Calculated properties

trigonal P1 Si1 Sn1 (P-3m1) was studied in vdW-DF-cx, where its cell volume (12 atoms) equals 263.4 Å³ and its volume per atom equals 21.95 Å³.
tetragonal Mg1 Nd2 Ni2 (P4/mbm) was studied in DFT (r2SCAN), where its conventional cell volume equals 216.9 Å³, its number of formula units Z equals 2 and its volume per atom equals 21.69 Å³.
trigonal S1 Se4 Sn6 Te1 (P3m1) was studied in DFT-PBEsol, where its volume of the conventional unit cell (Z = 1) equals 318.5 Å³.
Within WC, monoclinic F8 Hg2 K1 Sc1 (Cm) is found to have a cell volume V (24 atoms) of 491.5 Å³ and a volume per atom of 20.48 Å³.
cubic P1 Sr2 (Fd-3m) was studied in SevenNet-l3i5 (machine-learned potential), where its volume of the conventional unit cell equals 1986 Å³, its number of atoms in the cell equals 48 and its volume per atom equals 41.38 Å³.
tetragonal Bi1 Hf1 Sb1 (P4/nmm) was studied in hybrid DFT (HSE06), where its unit cell volume equals 154.5 Å³, its number of formula units Z equals 2 and its volume per atom equals 25.75 Å³.
Within hybrid DFT (HSE06), monoclinic S2 Se2 Sn7 Te3 (C2/m) is found to have a unit cell volume (28 atoms) of 801.0 Å³ and a volume per atom of 28.61 Å³.
LaVFeB6 (Imm2) was studied in DFT (r2SCAN), where its volume of the unit cell equals 175.0 Å³ and its number of atoms in the cell equals 18.
Within hybrid DFT (HSE06), monoclinic dilithium carbonate is found to have a cell volume (Z = 4) of 234.7 Å³.
Within PET-OMat-S (machine-learned potential), tetragonal Hf1 Mg1 Pd1 Zr1 (P4mm) is found to have a unit cell volume (Z = 1) of 80.92 Å³.
gamma-MoC (P-6m2) was studied in DFT-PBE, where its unit cell volume (2 atoms) equals 20.78 Å³.
orthorhombic Ag2 Ba1 Pd1 (Cmcm) was studied in DFT (r2SCAN), where its unit cell volume (Z = 4) equals 398.9 Å³.